First-principles data

When KCsLiVTe4 (#82) is calculated with PET-MAD-S 1.6+D3(BJ) (machine-learned potential), the cell volume V (16 atoms) is 599.0 Å³.
When In2WO7 (#15) is calculated with r²SCAN+rVV10, the volume of the conventional unit cell (80 atoms) is 1020 Å³.